| crystal | space group | functional | result |
|---|---|---|---|
| IrOs2Te6 | Pnma, No. 62 | DFT-r2SCAN | cell volume 1710 Å³; number of formula units Z 8 |
| Cs3AuGe4 | Pmmn, No. 59 | SevenNet-0 (machine-learned potential) | unit cell volume (16 atoms) 599.1 Å³ |